Calculated properties

Compound, Symmetry, Method, Average DOS within approximately ±0.2 eV of the Fermi level [states/eV per atom]
Au3BiTe4, C2/m, LDA, 0.344